First-principles data

| formula | theory | valence offset (film less substrate) [eV] | conduction offset (film less substrate) [eV] |
|---|---|---|---|
| F-43m NbFeSb(100)/F-43m GaAs(100) interface, lattice match 2 | r²SCAN+rVV10 with HSE06 band edges | -0.112 | -0.162 |
| F-43m CdSe(110)/Pnma LaInO3(001) interface | r²SCAN+rVV10 with HSE06 band edges | 1.13 | -1.83 |
| Fm-3m NaI(110)/I4/mmm Th2N2Te(103) interface | r²SCAN+rVV10 with HSE06 band edges | -1.81 | 0.610 |
| I-42d AgAlS2(110) on Pnnm In4Se3(100) | r²SCAN+rVV10 with HSE06 band edges | -1.39 | 1.18 |